Computed values

formula, symmetry, functional, electron drift velocity reduction from E_peak to 2E_peak [%], peak electron drift velocity [10⁷ cm/s], electric field to reach 90% of the maximum electron drift velocity [kV/cm], Monte Carlo electron mobility along the field [cm² V⁻¹ s⁻¹], field strength at which the electron drift velocity vd peaks [kV/cm], average electron energy at 100 kV/cm [eV]
TiSn2O6, P42/mnm, ensemble Monte Carlo (on r2SCAN's valleys corrected by HSE06), 20, 1.501, 590, 110, 1000, 0.050